monoclinic barium samarium ruthenium oxide (Ba4SmRu3O12) (Cm) / r2SCAN / unit cell volume (120 atoms) 1782 Å³
wurtzite aluminum nitride (P63mc) / PBE+D3(BJ) / unit cell volume 41.60 Å³ / number of atoms in the cell 4
cubic Y4NiZn3 intermetallic (Im-3m) / r2SCAN / unit cell volume 346.9 Å³ / number of atoms in the cell 16
monoclinic Y2Cu2In3 intermetallic (C2/m) / r2SCAN / unit cell volume (Z = 2) 299.3 Å³
trigonal cadmium zinc telluride (CdZn7Te8) (P3m1) / PBEsol / unit cell volume 460.0 Å³ / number of formula units Z 1
cubic ordered Na0.25Li1.75Se (P-43m) / PBEsol / unit cell volume (12 atoms) 224.1 Å³ / volume per atom 18.67 Å³
HfSnPt2Te8 (C2/m) / r2SCAN+rVV10 / unit cell volume (24 atoms) 681.4 Å³ / volume per atom 28.39 Å³
monoclinic tantalum germanide (Ta4Ge) (P2) / r2SCAN / unit cell volume (65 atoms) 1140 Å³
rhombohedral ordered In0.5Ga0.5AlS3 (R3) / SevenNet-l3i5 (machine-learned potential) / unit cell volume (hexagonal axes) 574.5 Å³ / number of atoms in the cell 30 / volume per atom 19.15 Å³
AgCu5Al6 (Pmmm) / r2SCAN / unit cell volume (12 atoms) 163.9 Å³
tetragonal Mo3Al4 intermetallic (I4/mmm) / PET-OMat-S (machine-learned potential) / unit cell volume 215.8 Å³ / number of formula units Z 2
CuInS2 (R-3m) / r2SCAN / unit cell volume (hexagonal axes) 212.1 Å³ / number of formula units Z 3
cubic strontium calcium fluoride (SrCa3F8) (Pm-3m) / PBEsol / unit cell volume 167.1 Å³ / number of formula units Z 1
orthorhombic Hg4SeTe2S (Aem2) / Stillinger-Weber (force field) / unit cell volume 957.3 Å³ / number of formula units Z 4
TiTaCo6 (P4/mmm) / PBE / unit cell volume (Z = 1) 95.01 Å³
rhombohedral hafnium zirconium carbide (HfZrC2) (R-3m) / PBEsol / unit cell volume (hexagonal axes) 149.7 Å³ / number of formula units Z 3
rhombohedral ordered AgSe0.5Te0.5 (R-3m) / PBE / unit cell volume (hexagonal axes, 12 atoms) 275.2 Å³
tetragonal Sr2Au3Ga4Bi intermetallic (P-4m2) / r2SCAN / unit cell volume (10 atoms) 228.3 Å³
monoclinic SiGeN2O (P21) / r2SCAN / unit cell volume 128.3 Å³ / number of formula units Z 2
rhombohedral ordered Mg0.25Hg0.75S (R3m) / LDA / unit cell volume (hexagonal axes) 580.2 Å³ / number of atoms in the cell 24
cubic yttrium gallium garnet (Ia-3d) / HSE06 / unit cell volume (160 atoms) 1850 Å³ / volume per atom 11.57 Å³
tetragonal sodium niobate (P4mm) / HSE06 / unit cell volume (Z = 1) 61.70 Å³
chalcopyrite MgSiP2 (I-42d) / LDA / unit cell volume 326.3 Å³ / number of formula units Z 4
CsLuScF7 (Amm2) / SOGGA / unit cell volume 314.6 Å³ / number of formula units Z 2